DFT results

compound  space group  system  functional  result  measured
ordered Hf0.5Ti0.5MnAl  Imm2  -  r2SCAN  ρ_calc 6.75 g/cm^3; cohesion energy 4.47 eV per atom; DOS at the Fermi level 0.635 per eV per atom  -
Ge3As2Te6  R-3m  -  optB86b-vdW  ρ_calc 6.29 g/cm^3; energy above the convex hull of competing phases 7 meV per atom  density 6.29 g/cm³ (trigonal, X-ray density)
InAg3Tl2Te4  Pmc21  -  r2SCAN+rVV10  net magnetic moment μ 0.00 μ_B/atom  -
Zr2LaNaO6  Pmma  +1.2% biaxial strain in the (010) plane  rev-vdW-DF2  calculated minimum direct energy gap 3.565 eV  -
ZnTe  F-43m  at 1 GPa  PBEsol  VRH shear modulus G 24.27 GPa; isotropic Young's modulus in the Voigt–Reuss–Hill (VRH) scheme 63.70 GPa; elastic tensor component C11 77.36 GPa; elastic tensor component C12 46.25 GPa; elastic tensor component C44 32.70 GPa  ZnTe (F-43m) at ambient pressure: shear modulus 23.5 GPa, C11 71.3 GPa (300 K), C44 31.2 GPa (300 K); ZnTe (zincblende, F-43m) at ambient pressure: Young's modulus 64 GPa (isotropic polycrystal average), C12 40.8 GPa (298 K)
YGaN2  P3m1  -  LDA  frequency of the lowest Γ-point optical mode (negative values denote imaginary frequencies) 120.6 cm-1  -
Rh2LaSi2  I4/mmm  -  PBEsol  volume 17.1 Å^3/atom  -
NbTi  I41/amd  (110) slab, 6.8 Å film  PBEsol  mean NN distance 2.695 Å; separation of the film's two opposite outermost atomic planes 4.396 Å; smallest interatomic separation 2.680 Å  -
Os2BaP2  I4/mmm  -  PBEsol  Allen–Dynes logarithmic average frequency 14.1 meV; λ × mean-squared phonon energy 144 meV²  -
MgZnTe2  P-4m2  +0.5% biaxial strain in the (001) plane  PBEsol  electron band mass 0.13 m₀  -
antiperovskite ZnCo3N  -  j: 0.44, double counting: fixed, kelvin: 600  PBEsol+DMFT at 600 K with J = 0.44 eV and a fixed double counting  magnetic-ion contribution to the states at the poorer edge of the DMFT gap (0 if there is no gap or a wide band sets it) 0.0 %  -
TlK2BrF4  P4/mmm  -  r2SCAN  net magnetic moment μ 0.00 μ_B/atom  -
orthorhombic Ru2Ge3  -  -  r2SCAN+rVV10  energy above the convex hull of competing phases -82 meV per atom  -
zinc blende CdSe  -  -  PET-OMAD-S (machine-learned potential)  VRH shear modulus G 14.65 GPa; isotropic Young's modulus in the Voigt–Reuss–Hill (VRH) scheme 40.13 GPa; elastic tensor component C11 62.15 GPa; elastic tensor component C12 45.66 GPa; elastic tensor component C44 21.52 GPa; max. Γ phonon freq. (computed cell) 181.4 cm-1  CdSe (F-43m): Young's modulus 53 GPa (film, on GaSb (211)B substrate, nanoindentation); CdSe (P63mc): shear modulus 15 GPa (polycrystal, 298 K)
RbBa4B3N6  Im-3m  gap: G0W0  the Bethe-Salpeter equation (on r2SCAN's bands)  BSE binding energy of the lowest singlet exciton 0.523 eV; energy of the first bright exciton relative to the lowest singlet 94 meV  -
BiCaCs  P4/nmm  -  HSE06  calculated E_gap 1.65 eV  -
NbO  Pm-3m  -  PBEsol  bulk modulus K 266 GPa  -
Th2Sb2AsS  P4/nmm  -  r2SCAN+rVV10  formation energy -1.41 eV per atom  -
YMo(BO3)2  R-3  -  r2SCAN+U  calculated E_gap 4.19 eV  -
CrMn2O6  P42/mnm  -  r2SCAN+U  largest atom-resolved magnetic moment 2.56 Bohr magnetons; magnetic polarization J 0.00 T; energy by which FM order is favored over the best competing order -15.7 meV per magnetic atom  -
Co3TaB2  P6/mmm  -  PBE  ρ_calc 10.63 g/cm^3; energy above the convex hull of competing phases 31 meV per atom; cohesion energy 6.38 eV per atom; DOS at the Fermi level 0.50 per eV per atom  -
MoMg3N4  Pmn21  -  r2SCAN with independent particles and HSE06's gap, at long wavelengths  zero-frequency birefringence at the independent-particle level 0.028; static refractive index in the independent-particle approximation 2.28  -
chalcopyrite Ga0.5Al0.5P  -  -  r2SCAN with spin-orbit coupling  valley splitting at the valence band maximum (r2SCAN) 0.000 meV  -
BaBC3N3  R-3c  gap: HSE06, wavelength: 589, thickness: 500  r2SCAN with independent particles and HSE06's gap, at long wavelengths  static refractive index in the independent-particle approximation 2.06; zero-frequency birefringence at the independent-particle level 0.406  -
ScInN2  P4/nmm  -  r2SCAN  m_h* (harmonic average over directions) 0.509 m₀  -
AlAuSr  P213  -  r2SCAN with the coupling to phonons  linear specific heat coefficient at the r2SCAN level 1.85 mJ/(mol K²)  -
Hf14Sn  R-3  -  a learned potential, quasi-harmonic to first order, on a structure that the potential relaxed and DFT didn't  average linear thermal expansion coefficient at room temperature (machine-learning potential) 6.6 ppm/K; mean linear thermal expansion coefficient from 300 to 1000 K predicted by a machine-learning potential 6.7 ppm/K; average Grüneisen parameter at room temperature from a machine-learning potential 1.16; (∂P/∂T)_V at room temperature from a machine-learned interatomic potential 2.11 MPa/K; α_a(300 K) from a machine-learned interatomic potential 6.8 ppm/K; linear thermal expansion coefficient along the b axis at room temperature from a machine-learned potential 6.8 ppm/K  -
Ti2Sb  P63/mmc  -  PBEsol  ρ_calc 6.84 g/cm^3; DOS at the Fermi level 1.50 per eV per atom  -
CuTi  P3m1  -  PBEsol  frequency of the lowest Γ-point optical mode (negative values denote imaginary frequencies) 83.79 cm-1  -
RbC8  Pmmm  -  r2SCAN  net magnetic moment μ 0.00 μ_B/atom  -
In3PtSr  I4mm  -  anisotropic Eliashberg theory in r2SCAN  T_c (anisotropic Eliashberg, r2SCAN) 0.5 K  -
CsVCl3  P63/mmc  u: 4.6, double counting: following, kelvin: 600  PBEsol+DMFT at 600 K with U = 4.6 eV  magnetic-ion contribution to the states at the poorer edge of the DMFT gap (0 if there is no gap or a wide band sets it) 86 %  -